DFT results

With r2SCAN, we obtain for orthorhombic Cu5 Ga5 Y2 (Pmmm, no. 47) an E$_{hull}$ of 83 meV/atom, an E$_{coh}$ of 3.86 eV/atom, a N(E$_F$) of 0.39 per eV per atom, a bare electronic specific heat coefficient γ of 11.2 mJ/(mol K²) and a volumetric mass density of 7.30 g/cm³.
Calculations on rhombohedral Al4 Fe1 Ge2 La1 (R$\bar{3}$m, no. 166) with PBEsol+DMFT yield a Sommerfeld coefficient γ of 19.960 mJ/(mol K²).
Calculations on rhombohedral Bi1 Mg1 O6 Rh2 (R3, no. 146) with r2SCAN yield an E$_{hull}$ of 91 meV/atom, an E$_{coh}$ of 4.55 eV/atom, a N(E$_F$) of 0.43 per eV per atom, a bare electronic specific heat coefficient γ of 10.1 mJ/(mol K²), a volumetric mass density of 7.78 g/cm³ and a formation energy with SOC of -1.312 eV/atom.
Calculations on monoclinic Ga9 Mn3 Y1 (C2/m, no. 12) with PBEsol+DMFT yield a Sommerfeld coefficient γ of 61.79 mJ/(mol K²).
Calculations on monoclinic Ge1 Ir2 Ni8 (C2/m, no. 12) with r2SCAN yield an E$_{hull}$ of 40 meV/atom, an E$_{coh}$ of 5.09 eV/atom, a N(E$_F$) of 1.09 per eV per atom, a bare electronic specific heat coefficient γ of 28.4 mJ/(mol K²), a volumetric mass density of 12.19 g/cm³ and a formation energy with SOC of -0.063 eV/atom.
Calculations on HoRhGe (Pnma) with r2SCAN yield an E$_{hull}$ of 0.0 meV/atom, a N(E$_F$) of 0.39 per eV per atom, a bare electronic specific heat coefficient γ of 2.73 mJ/(mol K²) and a volumetric mass density of 10.26 g/cm³.
With r2SCAN, we obtain for monoclinic Al11 La1 Mn1 (C2/m, no. 12) an E$_{hull}$ of 16 meV/atom, an E$_{coh}$ of 3.80 eV/atom, a N(E$_F$) of 0.41 per eV per atom, a bare electronic specific heat coefficient γ of 12.5 mJ/(mol K²) and a volumetric mass density of 3.64 g/cm³.
With harmonic phonons (r2SCAN+U, with PBEsol+U's Born charges), we obtain for double perovskite Ba$_2$NiMoO$_6$ a high-to-low edge ratio of the lowest vibrational band gap in r2SCAN with a Hubbard U correction (1 if no gap exists) of 1.07, an E$_{ZPE}$ (r²SCAN+U) of 58.1 meV/atom, a phonon entropy at 298 K calculated with r²SCAN+U of 223 J/(mol K) and a phonon heat capacity at 298 K in the harmonic approximation (r2SCAN+U) of 201 J/(mol K).
With r2SCAN, we obtain for La2NiZn (P21/m) an E$_{hull}$ of 19 meV/atom, an E$_{coh}$ of 3.78 eV/atom, a N(E$_F$) of 0.69 per eV per atom, a bare electronic specific heat coefficient γ of 6.52 mJ/(mol K²) and a volumetric mass density of 6.57 g/cm³.
Calculations on orthorhombic Au1 Co1 Cu1 N1 Ni1 (Pmmm, no. 47) with PBEsol+DMFT yield a Sommerfeld coefficient γ of 65.20 mJ/(mol K²).
Calculations on cubic Ru2 Si1 Zr1 (Fm$\bar{3}$m, no. 225) with r2SCAN yield a phonon entropy at 50 K of 4.8 J/(mol K), a phonon entropy at 100 K of 25.6 J/(mol K), a phonon entropy at 200 K of 72.4 J/(mol K), a phonon entropy at 298 K of 106.8 J/(mol K), a phonon entropy at 600 K of 173.2 J/(mol K) and a phonon entropy at 1000 K of 223.6 J/(mol K).
Calculations on tetragonal Nb1 Sc2 Si2 (P4/mbm, no. 127) with PBEsol+DMFT (remark: doubtful: differences from other cells or methods may come from unequal k-meshes, smearings or other settings) yield a Sommerfeld coefficient γ of 9.970 mJ/(mol K²).